Calculated properties

Within SevenNet-l3i5 (machine-learned potential), CsCl-type ZrRu is found to have a unit-cell volume (Z = 1) of 35.34 Å³. In₃RhMgY (No. 51) was studied in r2SCAN meta-GGA, where its conventional cell volume (12 atoms) equals 259.8 Å³. Al₂PAs (No. 156) was studied in PBE+D4, where its conventional cell volume equals 86.08 Å³, its number of atoms in the cell equals 4 and its volume per atom equals 21.52 Å³. Within r2SCAN meta-GGA, La3Ga4Sn2 (C2/m) is found to have a volume of the conventional unit cell of 465.6 Å³ and a number of formula units Z of 2. Within DFT (PBEsol), V2MoMn (P4/mmm) is found to have a unit-cell volume (Z = 1) of 51.18 Å³. Within r2SCAN+U, K4CePu3O12 (C2/m) is found to have a volume of the unit cell (Z = 2) of 628.4 Å³. AgNi₆Sb (No. 187) was studied in r2SCAN meta-GGA, where its unit-cell volume equals 99.10 Å³ and its number of formula units Z equals 1. PbCaFeBiO6 (F-43m) was studied in DFT (PBE), where its conventional cell volume equals 550.5 Å³, its number of formula units Z equals 4 and its volume per atom equals 13.76 Å³. Within DFT (PBEsol), YFeRuAsP (C2) is found to have a volume of the conventional unit cell of 153.1 Å³ and a number of formula units Z of 2. Sc₆GeAs₅ (No. 12) was studied in r2SCAN meta-GGA, where its unit-cell volume (Z = 2) equals 493.9 Å³ and its volume per atom equals 20.58 Å³. In₄B₂P₅Sb (No. 156) was studied in PET-OMat-S (machine-learned potential), where its cell volume equals 266.4 Å³, its number of formula units Z equals 1 and its volume per atom equals 22.20 Å³. Within GFN1-xTB (tight binding), 2H-tungsten diselenide is found to have a volume of the conventional unit cell of 113.1 Å³ and a number of formula units Z of 2.